Mg7Bi (P-6m2)
functional: r2SCAN
energy above hull: 67 meV/atom
cohesive energy: 1.82 eV/atom
states at Fermi level: 0.38 per eV per atom
unenhanced Sommerfeld coefficient: 7.12 mJ/(mol K²)
density: 3.37 g/cm³
formation energy with spin-orbit coupling: -0.023 eV/atom

monoclinic NiCu₂Ga₈ (C2/m)
functional: r2SCAN
energy above hull: 112 meV/atom
cohesive energy: 3.24 eV/atom
states at Fermi level: 0.35 per eV per atom
unenhanced Sommerfeld coefficient: 9.0 mJ/(mol K²)
density: 7.24 g/cm³

tetragonal Mg₅Pd₄Pt (P4/mmm)
functional: r2SCAN
energy above hull: 8 meV/atom
cohesive energy: 3.82 eV/atom
states at Fermi level: 0.32 per eV per atom
unenhanced Sommerfeld coefficient: 7.6 mJ/(mol K²)
density: 7.88 g/cm³
formation energy with spin-orbit coupling: -0.742 eV/atom

tetragonal TiCo₄Ga₃ (I4/mmm)
functional: r2SCAN
energy above hull: 5 meV/atom
cohesive energy: 4.36 eV/atom
states at Fermi level: 0.28 per eV per atom
unenhanced Sommerfeld coefficient: 5.28 mJ/(mol K²)
density: 8.53 g/cm³